Simulation summary

formula & theory & average surface energy [J/m2] & fraction of the surface made up of the dominant crystal faces [%] & mean work function [eV] \\
\hline
L1_2-type compound Au$_3$Pd at a richness in palladium of 0.05 & VASP (PBEsol) & 0.910 & 83.6 & 5.36 \\